[PET-OMat-S (machine-learned potential)] CaFeBi2O6 (R3): shear modulus (Hill average) = 47.35 GPa, Young's modulus (Hill average) = 123.8 GPa, elastic constant C11 = 183.6 GPa, elastic constant C12 = 102.0 GPa, elastic constant C13 = 66.97 GPa, elastic constant C33 = 143.9 GPa
[SevenNet-0 (machine-learned potential)] orthorhombic CaFeNiSi2 (F222): shear modulus (Hill average) = 42.53 GPa, Young's modulus (Hill average) = 112.3 GPa, highest zone-centre vibration of the computed cell = 378.3 cm⁻¹, energy relative to the I-4m2 order = -0.297 meV/atom, Poisson's ratio (Hill average) = 0.320, longitudinal speed of sound in a polycrystal = 5.934 km/s
[SevenNet-l3i5 (machine-learned potential)] cubic PdAlSb (F-43m): shear modulus (Hill average) = 10.90 GPa, Young's modulus (Hill average) = 31.46 GPa, elastic constant C11 = 105.2 GPa, elastic constant C12 = 84.43 GPa, elastic constant C44 = 11.26 GPa, Poisson's ratio (Hill average) = 0.443
[PET-OMat-S (machine-learned potential)] trigonal MgCdHg2Se4 (P3m1), P3m1 atomic arrangement with 30% mixed pairs: shear modulus (Hill average) = 14.93 GPa, Young's modulus (Hill average) = 40.17 GPa, elastic constant C11 = 64.72 GPa, elastic constant C12 = 36.42 GPa, elastic constant C13 = 29.32 GPa, elastic constant C33 = 69.60 GPa
[PET-OMat-S (machine-learned potential)] Mn5Fe4Rh (P4/mmm): shear modulus (Hill average) = 73.65 GPa, Young's modulus (Hill average) = 197.4 GPa, elastic constant C11 = 248.3 GPa, elastic constant C12 = 172.4 GPa, elastic constant C13 = 187.0 GPa, elastic constant C33 = 272.0 GPa
[PET-OMat-S (machine-learned potential)] V2SeS (Pmc21): shear modulus (Hill average) = 55.53 GPa, Young's modulus (Hill average) = 140.3 GPa, highest zone-centre vibration of the computed cell = 360.9 cm⁻¹, energy of mixing from VS and VSe in the Pnma structure = 28.89 meV/atom, Poisson's ratio (Hill average) = 0.264, longitudinal speed of sound in a polycrystal = 5.394 km/s
[SevenNet-l3i5 (machine-learned potential)] Ti3Ir2PtAl3 (P-62m): shear modulus (Hill average) = 43.62 GPa, Young's modulus (Hill average) = 120.4 GPa, elastic constant C11 = 259.3 GPa, elastic constant C12 = 170.1 GPa, elastic constant C13 = 131.0 GPa, elastic constant C33 = 177.1 GPa
[PBEsol] monoclinic ScBiO4 (P2/c): shear modulus (Hill average) = 63.50 GPa, Young's modulus (Hill average) = 165.8 GPa, Poisson's ratio (Hill average) = 0.305, longitudinal speed of sound in a polycrystal = 5.688 km/s, transverse speed of sound in a polycrystal = 3.013 km/s